First-principles data

compound & space group & theory & remark & result \\
\hline
a-C (3.4 g/cc) & - & r²SCAN+rVV10 & a learned potential made the glass; the glass is under strong stress & Cahill-Pohl minimum thermal conductivity at 300 K 1.8 W/(m K); Cahill-Pohl minimum thermal conductivity at high temperature 6.7 W/(m K); longitudinal speed of sound 17.0 km/s; transverse speed of sound 11.1 km/s \\
ZnCdGeO4 & Pmc21 & r²SCAN & - & volume 11.8 Å³ per atom \\